First-principles data

r2SCAN+D3(BJ) gives AlSiS (space group R-3m) (at 1 GPa) a lowest optical phonon at the zone centre (negative if imaginary) of 80.50 cm⁻¹, a mean lattice thermal conductivity at 300 K of 29.61 W/(m K), a lattice thermal conductivity across the c axis at 300 K of 41.63 W/(m K), a lattice thermal conductivity along the c axis at 300 K of 5.570 W/(m K) and a mean lattice thermal conductivity at 300 K with a single isotope of each element of 30.29 W/(m K).
PET-MAD-S 1.6 (machine-learned potential) gives AgCu2Cl4 (space group P-42m) an elastic constant C44 of 3.80 GPa, a Poisson's ratio (Hill average) of 0.428, a longitudinal speed of sound in a polycrystal of 2.662 km/s, a transverse speed of sound in a polycrystal of 0.947 km/s and an elastic Debye temperature of 111.6 K.
r2SCAN+rVV10 predicts that GaAs(110) [F-43m]/HfO2(110) [Pca21] has a work of separation of 0.85 J/m², a shortest distance across of 1.85 Å and an interface dipole of 1.90 eV.
r2SCAN predicts that Na2Tl3PuO6 (space group #12) has a net moment of 0.00 μB per atom.